Computed values

We ran isotropic Eliashberg theory in r2SCAN on Ca4ZnSi7 [Fmm2] and found that its isotropic Eliashberg T_c is 8.6 K. When Sc8C2N3 [C2/m] is calculated with isotropic Eliashberg theory in r2SCAN, the isotropic Eliashberg T_c is 0.0 K.